- monoclinic Mg11Cu2O13 in C2/m: DFT-r2SCAN S_vib(50 K) 8 J/(mol K), S_vib(100 K) 49 J/(mol K), S_vib(200 K) 218 J/(mol K), S_vib(298 K) 390 J/(mol K), S_vib(600 K) 777 J/(mol K), S_vib(1000 K) 1092 J/(mol K)
- trigonal Sn2PdBa3O9 in P-3m1: DFT-r2SCAN S_vib(50 K) 26 J/(mol K), S_vib(100 K) 102 J/(mol K), S_vib(200 K) 253 J/(mol K), S_vib(298 K) 370 J/(mol K), S_vib(600 K) 608 J/(mol K), S_vib(1000 K) 792 J/(mol K)
- hexagonal Ca3C3Se in P-6m2: DFT-r2SCAN S_vib(50 K) 14.7 J/(mol K), S_vib(100 K) 54.6 J/(mol K), S_vib(200 K) 126.7 J/(mol K), S_vib(298 K) 178.5 J/(mol K), S_vib(600 K) 282.8 J/(mol K), S_vib(1000 K) 366.1 J/(mol K)
- β-SiC: DFT-r2SCAN S_vib(50 K) 0.2 J/(mol K), S_vib(100 K) 1.4 J/(mol K), S_vib(200 K) 7.8 J/(mol K), S_vib(298 K) 16.2 J/(mol K), S_vib(600 K) 40.4 J/(mol K), S_vib(1000 K) 63.2 J/(mol K) [lab value: standard entropy = 16.61 J/(mol K) (cubic, beta, 298.15 K)]
- ullmannite-type IrBiTe: DFT-r2SCAN S_vib(50 K) 12.9 J/(mol K), S_vib(100 K) 42.3 J/(mol K), S_vib(200 K) 86.1 J/(mol K), S_vib(298 K) 114.3 J/(mol K), S_vib(600 K) 165.6 J/(mol K), S_vib(1000 K) 203.7 J/(mol K)
- YFeTeO6 in P-31c: r2SCAN+U S_vib(50 K) 8.1 J/(mol K), S_vib(100 K) 35.1 J/(mol K), S_vib(200 K) 100.8 J/(mol K), S_vib(298 K) 159.3 J/(mol K), S_vib(600 K) 292.5 J/(mol K), S_vib(1000 K) 401.4 J/(mol K)
- cubic PtZrGe in F-43m: DFT-r2SCAN S_vib(50 K) 8.7 J/(mol K), S_vib(100 K) 32.1 J/(mol K), S_vib(200 K) 72.6 J/(mol K), S_vib(298 K) 99.9 J/(mol K), S_vib(600 K) 150.9 J/(mol K), S_vib(1000 K) 188.7 J/(mol K)
- AgHg2PO4 in Pbam: DFT-r2SCAN S_vib(50 K) 44.0 J/(mol K), S_vib(100 K) 96.8 J/(mol K), S_vib(200 K) 175.2 J/(mol K), S_vib(298 K) 231.2 J/(mol K), S_vib(600 K) 349.6 J/(mol K), S_vib(1000 K) 444.8 J/(mol K)
- monoclinic Sn2MnSr2O8 in C2/m: r2SCAN+U S_vib(50 K) 17 J/(mol K), S_vib(100 K) 62 J/(mol K), S_vib(200 K) 164 J/(mol K), S_vib(298 K) 254 J/(mol K), S_vib(600 K) 450 J/(mol K), S_vib(1000 K) 608 J/(mol K)
- cubic AuTa5S in F-43m: DFT-r2SCAN S_vib(50 K) 28.0 J/(mol K), S_vib(100 K) 90.3 J/(mol K), S_vib(200 K) 186.9 J/(mol K), S_vib(298 K) 250.6 J/(mol K), S_vib(600 K) 368.9 J/(mol K), S_vib(1000 K) 457.8 J/(mol K)
- zincblende CoN: DFT-r2SCAN S_vib(50 K) 2.6 J/(mol K), S_vib(100 K) 10.4 J/(mol K), S_vib(200 K) 25.8 J/(mol K), S_vib(298 K) 39.2 J/(mol K), S_vib(600 K) 68.8 J/(mol K), S_vib(1000 K) 93.0 J/(mol K)
- hexagonal ZnPdPr in P-62m: DFT-r2SCAN S_vib(50 K) 21.3 J/(mol K), S_vib(100 K) 57.3 J/(mol K), S_vib(200 K) 104.1 J/(mol K), S_vib(298 K) 132.9 J/(mol K), S_vib(600 K) 184.8 J/(mol K), S_vib(1000 K) 222.9 J/(mol K)
- Cu2InGaTe4 in I-42m: r2SCAN+rVV10 S_vib(50 K) 56.0 J/(mol K), S_vib(100 K) 138.4 J/(mol K), S_vib(200 K) 256.0 J/(mol K), S_vib(298 K) 331.2 J/(mol K), S_vib(600 K) 468.0 J/(mol K), S_vib(1000 K) 569.6 J/(mol K)
- CaNi2O4 in P2/c: r2SCAN+U S_vib(50 K) 4.2 J/(mol K), S_vib(100 K) 21.0 J/(mol K), S_vib(200 K) 70.0 J/(mol K), S_vib(298 K) 116.9 J/(mol K), S_vib(600 K) 221.2 J/(mol K), S_vib(1000 K) 305.9 J/(mol K)
- orthorhombic Sr4Ba3O7 in Immm: DFT-r2SCAN S_vib(50 K) 43 J/(mol K), S_vib(100 K) 146 J/(mol K), S_vib(200 K) 321 J/(mol K), S_vib(298 K) 444 J/(mol K), S_vib(600 K) 678 J/(mol K), S_vib(1000 K) 853 J/(mol K)
- tetragonal Al2Zn2Ba in I4/mmm: DFT-r2SCAN S_vib(50 K) 21.5 J/(mol K), S_vib(100 K) 66.5 J/(mol K), S_vib(200 K) 136.5 J/(mol K), S_vib(298 K) 182.5 J/(mol K), S_vib(600 K) 267.5 J/(mol K), S_vib(1000 K) 331.0 J/(mol K)
- trigonal Bi2Mg2Ba in P-3m1: r2SCAN+rVV10 S_vib(50 K) 39.0 J/(mol K), S_vib(100 K) 92.0 J/(mol K), S_vib(200 K) 165.5 J/(mol K), S_vib(298 K) 212.5 J/(mol K), S_vib(600 K) 297.5 J/(mol K), S_vib(1000 K) 361.0 J/(mol K)
- orthorhombic NbOF3 in Aem2: r2SCAN+rVV10 S_vib(50 K) 8.5 J/(mol K), S_vib(100 K) 32.0 J/(mol K), S_vib(200 K) 78.0 J/(mol K), S_vib(298 K) 114.5 J/(mol K), S_vib(600 K) 191.0 J/(mol K), S_vib(1000 K) 252.0 J/(mol K)
- tetragonal AlHg2AgS4 in I-42m: DFT-r2SCAN S_vib(50 K) 72.0 J/(mol K), S_vib(100 K) 136.8 J/(mol K), S_vib(200 K) 235.2 J/(mol K), S_vib(298 K) 304.8 J/(mol K), S_vib(600 K) 437.6 J/(mol K), S_vib(1000 K) 537.6 J/(mol K)
- orthorhombic LaO4N in Pcca: r2SCAN+rVV10 S_vib(50 K) 12.0 J/(mol K), S_vib(100 K) 39.0 J/(mol K), S_vib(200 K) 87.6 J/(mol K), S_vib(298 K) 124.8 J/(mol K), S_vib(600 K) 205.8 J/(mol K), S_vib(1000 K) 274.8 J/(mol K)
- Sr2AlWO6 in I4/mmm: r2SCAN+U S_vib(50 K) 13 J/(mol K), S_vib(100 K) 53 J/(mol K), S_vib(200 K) 137 J/(mol K), S_vib(298 K) 208 J/(mol K), S_vib(600 K) 359 J/(mol K), S_vib(1000 K) 481 J/(mol K)
- tetragonal ULi3O4 in I4/mmm: r2SCAN+U S_vib(50 K) 9.6 J/(mol K), S_vib(100 K) 39.2 J/(mol K), S_vib(200 K) 108.8 J/(mol K), S_vib(298 K) 168.0 J/(mol K), S_vib(600 K) 292.0 J/(mol K), S_vib(1000 K) 390.4 J/(mol K)
- monoclinic InMnCuSe3 in Cm: r2SCAN+rVV10 S_vib(50 K) 38.4 J/(mol K), S_vib(100 K) 94.2 J/(mol K), S_vib(200 K) 178.2 J/(mol K), S_vib(298 K) 234.0 J/(mol K), S_vib(600 K) 336.0 J/(mol K), S_vib(1000 K) 411.6 J/(mol K)
- orthorhombic ZrScCuS4 in Imma: DFT-r2SCAN S_vib(50 K) 15.4 J/(mol K), S_vib(100 K) 56.7 J/(mol K), S_vib(200 K) 137.9 J/(mol K), S_vib(298 K) 198.1 J/(mol K), S_vib(600 K) 313.6 J/(mol K), S_vib(1000 K) 401.1 J/(mol K)